Simulation summary

ZnO (P3m1), +3.6% biaxial strain in the (0001) plane by DFT-HSE06 -> calculated Eg 2.39 eV [experiment: unstrained ZnO (phase not stated): band gap = 3.37 eV (bulk literature value)]